r2SCAN+rVV10 gives P6_3/mmc Ti2AlC(0001) on I-4 ZnGa2S4(100) (remark: this method failed a lab check: work of separation) a work of separation per unit area of 2.77 J/m^2.
r2SCAN predicts that juangodoyite Na2Cu(CO3)2 has an rms atomic displacement of sodium per Cartesian direction at 0 K of 0.069 Å, an rms atomic displacement of copper per Cartesian direction at 0 K of 0.044 Å, an rms atomic displacement of carbon per Cartesian direction at 0 K of 0.054 Å and an rms atomic displacement of oxygen per Cartesian direction at 0 K of 0.064 Å.
r2SCAN gives K2FeC4O4 (Fddd) an average self-force constant of K of 31 N/m, an average self-force constant of Fe of 729 N/m, an average self-force constant of C of 635 N/m and an average self-force constant of O of 473 N/m.
r2SCAN predicts that ScNi6Ge6 (No. 191) has a shear modulus of 76 GPa and a modulus of elasticity of 196 GPa.
r2SCAN+rVV10 with HSE06 band edges predicts that an Al(Si) center in Ge2SiS4 (No. 14) (optimal growth conditions for forming the defect) has a defect formation enthalpy with the Fermi energy at midgap of 0.19 eV.
r2SCAN shifted to the HSE06 gap predicts that Li2BaMg(PO4)2 (No. 147) has a n(0) of 1.67, an ε_inf of 2.78, a refractive index at 589 nm of 1.68, an optical anisotropy Δn in the long-wavelength limit of 0.001, a Δn(589 nm) of 0.001 and a V-number of 78.
HSE06 predicts that the C(As)-Si(Ga) complex in CuAu-I ordered In0.5Ga0.5As (No. 115) (chemically ordered alloy) (remark: C_As–Si_Ga(0) can rearrange into a lower defect) has an E_bind (> 0 is attractive) for E_F at the VBM of 0.51 eV, an E_bind (> 0 is attractive) for E_F at midgap of 0.51 eV, an E_bind (> 0 is attractive) for E_F at the CBM of 0.51 eV and an E_bind (> 0 is attractive) for neutral pair from neutral constituents of 1.14 eV.
r2SCAN predicts that Ta2MnCoIr2Zn2 (No. 115) has an EFG V_zz (Ta) of -3.51 ×10²¹ V/m², an EFG asymmetry parameter η at the Ta site of 0.67, a magnitude of C_Q(Ta) of 269 MHz, a highest-frequency Ta NQR line of 54.9 MHz, an EFG V_zz (Mn) of 0.75 ×10²¹ V/m² and an EFG asymmetry parameter η at the Mn site of 0.00.
r2SCAN+rVV10 gives Pm-3m ScPt(110) on I4/mmm WSi2(001) a work of separation per unit area of 3.44 J/m^2, a shortest nearest-neighbor distance across the interface of 2.40 Å and an interfacial contact potential of -0.89 eV.
optPBE-vdW gives TiV3C2P2 (No. 156) an E_f of -0.84 eV per atom.
r2SCAN gives Mg2AsN3 (No. 36) an average vibrational frequency of the magnesium atoms of 328 cm⁻¹, an average vibrational frequency of the arsenic atoms of 304 cm⁻¹ and an average vibrational frequency of the nitrogen atoms of 562 cm⁻¹.
r2SCAN gives K3Na4Si3(BF4)F18 (No. 44) an average QTAIM atomic volume of K of 19.3 Å³, an average QTAIM atomic volume of Na of 8.2 Å³, an average QTAIM atomic volume of Si of 2.3 Å³, an average QTAIM atomic volume of B of 1.0 Å³ and an average QTAIM atomic volume of F of 14.9 Å³.